Calculated properties

compound	space group	system	method	remark	result
V2NdBaO6	P4/mmm, #123	double counting: following, bands: r2scan, kelvin: 600	r²SCAN+DMFT at 600 K	4f levels left out	magnetic-ion character at the poorer band edge in DMFT, set to 0 if gapless or if a wide band determines the gap 0.00 %
Mn7Ca6NaTe14	P-3, #147	double counting: fixed, bands: r2scan, kelvin: 600	r²SCAN+DMFT at 600 K with no U on the anions and a fixed double counting	-	magnetic-ion character at the poorer band edge in DMFT, set to 0 if gapless or if a wide band determines the gap 0.00 %
Al6FeGe2	P-62m, #189	-	r²SCAN+DMFT at 600 K with a fixed double counting	-	magnetic-ion character at the poorer band edge in DMFT, set to 0 if gapless or if a wide band determines the gap 0.00 %; mean persistent Fe moment (DMFT) 0.14 Bohr magnetons
Al2MnLi	Fm-3m, #225	double counting: fixed, bands: pbesol, kelvin: 600	PBEsol+DMFT at 600 K with a fixed double counting	-	magnetic-ion character at the poorer band edge in DMFT, set to 0 if gapless or if a wide band determines the gap 0.00 %
CuPdNi	I4mm, #107	double counting: fixed, bands: r2scan, kelvin: 600	r²SCAN+DMFT at 600 K with a fixed double counting	-	magnetic-ion character at the poorer band edge in DMFT, set to 0 if gapless or if a wide band determines the gap 0.00 %
AlGaCr2V2	P3m1, #156	double counting: fixed, bands: r2scan, kelvin: 600	r²SCAN+DMFT at 600 K with a fixed double counting	-	magnetic-ion character at the poorer band edge in DMFT, set to 0 if gapless or if a wide band determines the gap 0.00 %
CaMoO3	Pnma	double counting: following, kelvin: 600	r²SCAN+DMFT at 600 K	-	magnetic-ion character at the poorer band edge in DMFT, set to 0 if gapless or if a wide band determines the gap 0.00 %
Pb4Ni3Sc4	R3, #146	-	PBEsol+DMFT at 600 K with a fixed double counting	-	magnetic-ion character at the poorer band edge in DMFT, set to 0 if gapless or if a wide band determines the gap 0.00 %
TiMn2GaC2	P63/mmc	double counting: fixed, bands: r2scan, kelvin: 600	r²SCAN+DMFT at 600 K with a fixed double counting	-	magnetic-ion character at the poorer band edge in DMFT, set to 0 if gapless or if a wide band determines the gap 0.00 %
WIn3O6	R-3, #148	double counting: following, kelvin: 600	r²SCAN+DMFT at 600 K	-	magnetic-ion character at the poorer band edge in DMFT, set to 0 if gapless or if a wide band determines the gap 0.00 %
Ru3VGe2	P4/nmm, #129	double counting: fixed, bands: r2scan, kelvin: 600	r²SCAN+DMFT at 600 K with a fixed double counting	-	magnetic-ion character at the poorer band edge in DMFT, set to 0 if gapless or if a wide band determines the gap 0.00 %
Ni2V4O9	Cc	j: 0.2, double counting: following, bands: r2scan, kelvin: 600	r²SCAN+DMFT at 600 K with J = 0.2 eV	-	magnetic-ion character at the poorer band edge in DMFT, set to 0 if gapless or if a wide band determines the gap 0.00 %
Cu5Na2Si4O14	P-1, #2	-	PBEsol+DMFT at 600 K	-	magnetic-ion character at the poorer band edge in DMFT, set to 0 if gapless or if a wide band determines the gap 46 %
Ni7Zn	Fm-3m	double counting: fixed, kelvin: 600	PBEsol+DMFT at 600 K with a fixed double counting	-	magnetic-ion character at the poorer band edge in DMFT, set to 0 if gapless or if a wide band determines the gap 0.00 %
Fe6GaGe	Fm-3m	double counting: fixed, kelvin: 1200	r²SCAN+DMFT at 1200 K with a fixed double counting	-	magnetic-ion character at the poorer band edge in DMFT, set to 0 if gapless or if a wide band determines the gap 0.00 %
1T-titanium diselenide	P-3m1, #164	-	PBEsol+DMFT at 600 K with a fixed double counting	-	magnetic-ion character at the poorer band edge in DMFT, set to 0 if gapless or if a wide band determines the gap 0.00 %
Fe4Mn3	I4/mmm, #139	-	PBEsol+DMFT at 600 K with a fixed double counting	-	magnetic-ion character at the poorer band edge in DMFT, set to 0 if gapless or if a wide band determines the gap 0.00 %; mean persistent Mn moment (DMFT) 3.08 Bohr magnetons
NiZr5Sb3	P63/mcm, #193	double counting: fixed, bands: r2scan, kelvin: 600	r²SCAN+DMFT at 600 K with a fixed double counting	-	magnetic-ion character at the poorer band edge in DMFT, set to 0 if gapless or if a wide band determines the gap 0.00 %
Fe7Mn	I4/mmm, #139	-	PBEsol+DMFT at 600 K with a fixed double counting	-	magnetic-ion character at the poorer band edge in DMFT, set to 0 if gapless or if a wide band determines the gap 0.00 %; mean persistent Mn moment (DMFT) 3.06 Bohr magnetons
spinel cobalt chromite	Fd-3m, #227	u: 7.8, double counting: following, bands: pbesol, kelvin: 600	PBEsol+DMFT at 600 K with U = 7.8 eV	-	magnetic-ion character at the poorer band edge in DMFT, set to 0 if gapless or if a wide band determines the gap 83 %
PdNi2Co15	P-62m, #189	-	r²SCAN+DMFT at 600 K with a fixed double counting	-	magnetic-ion character at the poorer band edge in DMFT, set to 0 if gapless or if a wide band determines the gap 0.00 %
KSrRhNbO6	Fdd2	double counting: following, bands: pbesol, kelvin: 600	PBEsol+DMFT at 600 K	-	magnetic-ion character at the poorer band edge in DMFT, set to 0 if gapless or if a wide band determines the gap 0.00 %
Mn3V2Ge	P-3m1, #164	double counting: fixed, bands: r2scan, kelvin: 600	r²SCAN+DMFT at 600 K with a fixed double counting	-	magnetic-ion character at the poorer band edge in DMFT, set to 0 if gapless or if a wide band determines the gap 0.00 %; mean persistent Mn moment (DMFT) 0.50 Bohr magnetons
Ga2Fe5Si	C2/m, #12	double counting: fixed, bands: pbesol, kelvin: 600	PBEsol+DMFT at 600 K with a fixed double counting	-	magnetic-ion character at the poorer band edge in DMFT, set to 0 if gapless or if a wide band determines the gap 0.00 %